{"compound": "Ba8 In2 Ir1", "space_group": "C2/m, monoclinic", "method": "r2SCAN meta-GGA", "iridium site moment [Bohr magnetons]": -0.07}
{"compound": "melt-quenched amorphous Nb2O5–SiO2–TiO2 (40.8 mol% Nb2O5, 49.3 mol% SiO2, 9.9 mol% TiO2)", "method": "r²SCAN+rVV10", "remark": "a learned potential made the glass", "specific mass [g/cm³]": 3.48}
{"compound": "Ag1 F5 Fe1", "space_group": "C2/c, monoclinic", "method": "r²SCAN with spin–orbit coupling", "μ_orb of Ag (spins ∥ [1 0 −0.58]) [Bohr magnetons]": 0.057, "μ_orb of Fe (spins ∥ [1 0 −0.58]) [Bohr magnetons]": 0.007, "orbital magnetic moment of silver with spins along the b axis [Bohr magnetons]": 0.043, "orbital magnetic moment of iron with spins along the b axis [Bohr magnetons]": 0.007}
{"compound": "Be1 Cd1 Te3 Zn1", "space_group": "Cc, monoclinic", "method": "SevenNet-l3i5 (machine-learned potential)", "lowest ω_opt(Γ) (< 0 if imaginary) [cm^-1]": 37.63}
{"compound": "As1 In6 P3 Sb2", "space_group": "P3m1, trigonal", "method": "DFT (PBEsol)", "atomic volume [Å^3/atom]": 28.8}
{"compound": "Mn1 O4 Sb1", "space_group": "Cmmm, orthorhombic", "method": "r²SCAN+U+rVV10", "b-axis hole mass mh,b [m_0]": 1.9, "m*h,a [m_0]": 5.9, "hole effective mass along c [m_0]": 8.3}
{"compound": "Al1 Cu4 In3 Se8", "space_group": "P1, triclinic", "method": "r2SCAN meta-GGA", "remark": "signs depend on the cell's orientation", "piezoelectric strain coefficient d11 [pC/N]": 0.0, "piezoelectric strain coefficient d12 [pC/N]": -1.2, "piezoelectric strain coefficient d13 [pC/N]": 1.1, "piezoelectric strain coefficient d14 [pC/N]": -1.6, "piezoelectric strain coefficient d15 [pC/N]": 0.1, "piezoelectric strain coefficient d16 [pC/N]": -0.1}
{"compound": "Ge1 Ru1", "space_group": "Pm-3m, cubic", "method": "PET-OMat-S (machine-learned potential)", "atomic volume [Å^3/atom]": 14.0}